DFT results

| crystal | symmetry | system | theory | remark | result |
|---|---|---|---|---|---|
| garnet-type Ca3Zn3Te2O12 | - | Ca-on-Zn antisite defect | r2SCAN with HSE06 band edges | - | unpaired electrons (charge +1) 1; unpaired electrons (charge 0) 0.00 |
| CaZn2Sb2 | P-3m1 | Sb vacancy | r2SCAN+rVV10 with HSE06 band edges | further charges may be stable | unpaired electrons (charge +1) 0.00; unpaired electrons (charge -1) 0.00; unpaired electrons (charge -2) 1; unpaired electrons (charge -3) 0.00 |
| Na3As-type lithium phosphide | - | Ge dopant on a P site | r2SCAN with HSE06 band edges | - | unpaired electrons (charge +1) 2; unpaired electrons (charge 0) 1; unpaired electrons (charge -1) 0.00 |
| chalcopyrite beryllium silicon nitride | I-42d | C dopant on a N site | r2SCAN with HSE06 band edges | - | unpaired electrons (charge +3) 0.00; unpaired electrons (charge +2) 1; unpaired electrons (charge +1) 0.00; unpaired electrons (charge 0) 1; unpaired electrons (charge -1) 0.00 |
| CaY2ZrO6 | R3 | La dopant on a Ca site | r2SCAN with HSE06 band edges | - | unpaired electrons (charge +1) 0.00; unpaired electrons (charge 0) 1; unpaired electrons (charge -2) 1; unpaired electrons (charge -3) 2 |
| AgAl3As2Te2 | P-4m2 | Te-on-Al antisite defect, 2f site at (0.5, 0.5, 0.28) | r2SCAN+rVV10 with HSE06 band edges | - | unpaired electrons (charge +1) 0.00; unpaired electrons (charge 0) 1; unpaired electrons (charge -1) 0.00; unpaired electrons (charge -2) 1 |
| zinc-blende InSb | F-43m | Sn on Sb's site | r2SCAN+rVV10 with HSE06 band edges | - | unpaired electrons (charge 0) 1; unpaired electrons (charge -1) 0.00 |
| ordered Hf0.5Ti0.5O2 | P-1 | Nb dopant on a Hf site | r2SCAN with HSE06 band edges | - | unpaired electrons (charge +1) 0.00; unpaired electrons (charge 0) 1; unpaired electrons (charge -1) 2 |
| AgNiSbS3 | P212121 | F dopant on a S site, Wyck. 4a, frac. coords. 0.16 0.12 0.91 | r2SCAN with HSE06 band edges | - | unpaired electrons (charge +1) 0.00; unpaired electrons (charge 0) 1; unpaired electrons (charge -1) 0.00 |
| Ba7Zr(BO3)6 | R-3 | Zr on Ba's site, site 3a at 0 0 0 | r2SCAN with HSE06 band edges | further charges may be stable | unpaired electrons (charge +2) 0.00; unpaired electrons (charge +1) 1 |
| Sr2InTaO6 | P21/c | Ni on Ta's site | r2SCAN with HSE06 band edges | - | unpaired electrons (charge +2) 1; unpaired electrons (charge +1) 2; unpaired electrons (charge 0) 1; unpaired electrons (charge -1) 0.00; unpaired electrons (charge -2) 1; unpaired electrons (charge -3) 2 |
| InAl7N8 | Cm | interstitial N | r2SCAN with HSE06 band edges | - | unpaired electrons (charge +2) 1; unpaired electrons (charge 0) 1; unpaired electrons (charge -1) 0.00 |
| Al2TeSe2 | I41md | Cr dopant on an Al site | r2SCAN+rVV10 with HSE06 band edges | - | unpaired electrons (charge +1) 2; unpaired electrons (charge 0) 3; unpaired electrons (charge -1) 4; unpaired electrons (charge -2) 5 |
| AlGeO3 | P-31m | H interstitial | r2SCAN with HSE06 band edges | - | unpaired electrons (charge +1) 0.00; unpaired electrons (charge 0) 1; unpaired electrons (charge -1) 0.00 |
| Rb2NaHoF6 | I4/m | F interstitial | r2SCAN with HSE06 band edges | - | unpaired electrons (charge +1) 0.00; unpaired electrons (charge 0) 1; unpaired electrons (charge -1) 0.00 |
| Sc3Ga5O12 | Ia-3d | Ga vacancy, Wyckoff 24d, x = 0.38, y = 0, z = 0.25 | r2SCAN with HSE06 band edges | - | unpaired electrons (charge +3) 2; unpaired electrons (charge +2) 1; unpaired electrons (charge +1) 0.00; unpaired electrons (charge -3) 0.00 |